Computed values

CuO6Pb2W in Fm-3m by r2SCAN => conventional cell volume (Z = 4) 507.8 Å³
Sr2Hg4AlInSi2 in C2 by rMS-RPBEl => unit cell volume (20 atoms) 486.5 Å³
Ni3OsPt4 in I4/mmm by r2SCAN => conventional cell volume (16 atoms) 216.1 Å³, volume per atom 13.51 Å³
La3MgRu in Pm-3m by PET-MAD-S 1.6 (machine-learned potential) => cell volume (5 atoms) 168.3 Å³